Computed values

Task: estimate the HSE06 result for CoNi12Li3 in P4/mmm (remark: another spin order may be lower).
Answer: magnetic moment 10.06 μB per formula unit

Task: estimate the OFR2 result for Fe3CoSi4 in R3.
Answer: magnetic moment 2.57 μB per formula unit